Calculated properties

orthorhombic YMgScS$_4$ in Imma, #74
functional: r²SCAN
electrons per atom (filled shells, Y 4d): 1.8
electrons per atom (filled shells, Sc 3d): 1.5
electrons per atom (filled shells, S 3p): 5.0
band centre from the valence band top (filled shells, S 3p): -1.80 eV

orthorhombic BaSrCuSi$_3$ in Fmmm, #69
functional: r²SCAN
electrons per atom (filled shells, Ba 5p): 6.0
band centre from the Fermi level (filled shells, Ba 5p): -13.58 eV
electrons per atom (filled shells, Cu 3d): 9.8
band centre from the Fermi level (filled shells, Cu 3d): -3.28 eV
electrons per atom (filled shells, Si 3p): 3.5
band centre from the Fermi level (filled shells, Si 3p): -2.77 eV

monoclinic MnP$_5$O$_{15}$ in P2$_1$/m, #11
functional: r²SCAN+U+rVV10
electrons per atom (filled shells, Mn 3d): 4.7
band centre from the valence band top (filled shells, Mn 3d): -5.05 eV
electrons per atom (filled shells, P 3p): 1.1
band centre from the valence band top (filled shells, P 3p): -6.18 eV
electrons per atom (filled shells, O 2p): 4.9
band centre from the valence band top (filled shells, O 2p): -3.60 eV

orthorhombic ordered ZnIn$_{1.5}$Ga$_{4.5}$ in Immm, #71
functional: r²SCAN
electrons per atom (filled shells, Zn 3d): 9.9
band centre from the Fermi level (filled shells, Zn 3d): -7.86 eV
electrons per atom (filled shells, In 5s): 1.3
band centre from the Fermi level (filled shells, In 5s): -4.18 eV
electrons per atom (filled shells, In 5p): 1.5
band centre from the Fermi level (filled shells, In 5p): -4.35 eV

C6H15NO2 in P-1
functional: r²SCAN+rVV10
electrons per atom (filled shells, C 2p): 2.8
band centre from the valence band top (filled shells, C 2p): -4.24 eV
electrons per atom (filled shells, H 1s): 0.6
band centre from the valence band top (filled shells, H 1s): -4.64 eV
electrons per atom (filled shells, O 2p): 4.7
band centre from the valence band top (filled shells, O 2p): -2.42 eV

orthorhombic Ca$_3$Ni in Cmcm, #63
functional: r²SCAN+rVV10
electrons per atom (filled shells, Ni 3d): 9.2
band centre from the Fermi level (filled shells, Ni 3d): -1.41 eV

La2Ni12Si7 in P-6
functional: r²SCAN
electrons per atom (filled shells, Si 3p): 3.1
band centre from the Fermi level (filled shells, Si 3p): -4.04 eV

tetragonal Fr$_2$SbCl$_5$ in I4mm, #107
functional: r²SCAN+rVV10
electrons per atom (filled shells, Sb 5s): 1.8
band centre from the valence band top (filled shells, Sb 5s): -7.22 eV
electrons per atom (filled shells, Sb 5p): 2.1
electrons per atom (filled shells, Cl 3p): 5.5
band centre from the valence band top (filled shells, Cl 3p): -1.88 eV

NbWMoMn in F-43m
functional: r²SCAN
electrons per atom (filled shells, Nb 4d): 4.2
band centre from the Fermi level (filled shells, Nb 4d): -2.92 eV
electrons per atom (filled shells, W 5d): 4.8
band centre from the Fermi level (filled shells, W 5d): -3.04 eV
electrons per atom (filled shells, Mo 4d): 5.4
band centre from the Fermi level (filled shells, Mo 4d): -2.85 eV

orthorhombic GdPoI in Pmmn, #59
functional: r²SCAN+rVV10
electrons per atom (filled shells, Gd 5d): 1.8
electrons per atom (filled shells, Gd 4f): 7.1
band centre from the valence band top (filled shells, Gd 4f): -5.42 eV
electrons per atom (filled shells, Po 6p): 4.5
band centre from the valence band top (filled shells, Po 6p): -1.68 eV
electrons per atom (filled shells, I 5p): 5.3

tetragonal Ni$_4$AuGa$_3$ in P4/mmm, #123
functional: r²SCAN
electrons per atom (filled shells, Ni 3d): 8.9
band centre from the Fermi level (filled shells, Ni 3d): -1.96 eV
electrons per atom (filled shells, Au 5d): 9.6
band centre from the Fermi level (filled shells, Au 5d): -5.40 eV
electrons per atom (filled shells, Ga 4s): 1.2
band centre from the Fermi level (filled shells, Ga 4s): -7.68 eV

GeS2 in P42/nmc
functional: r²SCAN+rVV10
electrons per atom (filled shells, Ge 4s): 1.2
band centre from the valence band top (filled shells, Ge 4s): -10.37 eV
electrons per atom (filled shells, Ge 4p): 2.2
electrons per atom (filled shells, S 3p): 4.5
band centre from the valence band top (filled shells, S 3p): -2.83 eV